{"compound": "LiHgVO4", "space_group": "I212121", "method": "r²SCAN", "density [g/cm³]": 5.91, "energy above competing phases [meV/atom]": 33, "cohesive energy [eV/atom]": 4.48}
{"compound": "Ti2Ge2SbTe", "space_group": "P4/nmm", "method": "r²SCAN", "density [g/cm³]": 6.72, "energy above competing phases [meV/atom]": 5, "cohesive energy [eV/atom]": 4.19, "states at Fermi level [per eV per atom]": 0.28}
{"compound": "TiCuIn2", "space_group": "P4/mmm", "method": "GGA-PBE", "density [g/cm³]": 7.75, "energy above competing phases [meV/atom]": 101, "cohesive energy [eV/atom]": 3.38, "states at Fermi level [per eV per atom]": 0.59}
{"compound": "Ba2CoSbO6", "space_group": "I4/mmm", "method": "r2SCAN+U", "density [g/cm³]": 6.85}
{"compound": "InCl", "space_group": "Fm-3m", "method": "r²SCAN", "density [g/cm³]": 3.83, "cohesive energy [eV/atom]": 2.75, "measured": "InCl (P213): density 4180 kg/m³ (298 K), cohesive energy 2.95 eV per atom"}
{"compound": "TiB", "space_group": "I4_1/amd", "method": "r²SCAN", "density [g/cm³]": 4.61, "energy above competing phases [meV/atom]": 32, "cohesive energy [eV/atom]": 6.30, "states at Fermi level [per eV per atom]": 0.43, "measured": "TiB (Pnma): density 4.57 g/cm³, cohesive energy 279 kcal/mol (298 K)"}
{"compound": "LiBeH3", "space_group": "P2_1", "method": "r²SCAN", "density [g/cm³]": 0.74, "energy above competing phases [meV/atom]": 23, "cohesive energy [eV/atom]": 2.73}
{"compound": "TlBi3O4Br4", "space_group": "Amm2", "method": "vdW-DF3-opt2", "density [g/cm³]": 8.01, "energy above competing phases [meV/atom]": 23}
{"compound": "Ca8SnO6", "space_group": "Cmmm", "method": "r²SCAN", "density [g/cm³]": 3.34, "energy above competing phases [meV/atom]": 220, "cohesive energy [eV/atom]": 4.99}
{"compound": "LuTe", "space_group": "P-6m2", "method": "r²SCAN", "density [g/cm³]": 9.09, "cohesive energy [eV/atom]": 4.60, "states at Fermi level [per eV per atom]": 0.38}
{"compound": "Sr2CrO3Br", "space_group": "P4/nmm", "method": "r2SCAN+U+rVV10", "density [g/cm³]": 5.13, "energy above competing phases [meV/atom]": -27}
{"compound": "ZnMnPN3", "space_group": "P21", "method": "r2SCAN+rVV10", "density [g/cm³]": 5.00, "cohesive energy [eV/atom]": 4.49}
{"compound": "NaLiInGaTe4", "space_group": "I-4", "method": "r2SCAN+rVV10", "density [g/cm³]": 4.52, "cohesive energy [eV/atom]": 3.01}
{"compound": "Mn3Cr2I12", "space_group": "R-3", "method": "r2SCAN+U+rVV10", "density [g/cm³]": 5.33, "energy above competing phases [meV/atom]": 124}
{"compound": "LaZnAs", "space_group": "P63/mmc", "method": "GGA-PBE", "density [g/cm³]": 6.77, "energy above competing phases [meV/atom]": 215, "cohesive energy [eV/atom]": 3.60, "states at Fermi level [per eV per atom]": 0.28}
{"compound": "Cs2CrS2", "space_group": "P-1", "method": "r²SCAN", "density [g/cm³]": 3.91, "energy above competing phases [meV/atom]": 46, "cohesive energy [eV/atom]": 3.26}